Simulation summary

We ran DFT (r2SCAN) on Sc2RuIn (space group P4/mmm, tetragonal) and found that its electron–phonon coupling constant λ is 0.21, its partial λ of the lowest three phonon branches relative to λ_tot is 49 %, its T_c is 0.00 K, its anisotropic superconducting transition temperature is 0.00 K, its renormalized Sommerfeld coefficient γ_0(1 + λ_ep) is 3.4 mJ/(K² mol of formula units) and its N(E_F) for both spins is 0.30 per eV per atom.
When BaMnCuAs2 (space group I-4m2, tetragonal) is calculated with DFT (PBEsol), the EPC constant λ for minority-spin electrons is 0.11 and the minority-spin transport electron-phonon coupling constant is 0.11.
We ran DFT (r2SCAN) on PrNiGe3 (space group Cmmm) and found that its electron–phonon coupling constant λ is 0.43, its partial λ of the lowest three phonon branches relative to λ_tot is 25 %, its critical temperature for superconductivity with the 4f electrons treated as nonmagnetic is 0.42 K, its superconducting critical temperature T_c in anisotropic theory with 4f magnetism ignored is 0.75 K, its McMillan estimate of T_c with the 4f electrons treated as non-magnetic is 0.47 K and its superconducting T_c^AD with 4f magnetism ignored is 0.48 K.
When Rh3Si4 (space group Pnma, orthorhombic) is calculated with DFT (PBEsol), the electron–phonon coupling constant λ is 0.23, the partial λ of the lowest three phonon branches relative to λ_tot is 14 %, the T_c is 0.00 K, the anisotropic superconducting transition temperature is 0.00 K, the renormalized Sommerfeld coefficient γ_0(1 + λ_ep) is 2.5 mJ/(K² mol of formula units) and the N(E_F) for both spins is 0.12 per eV per atom.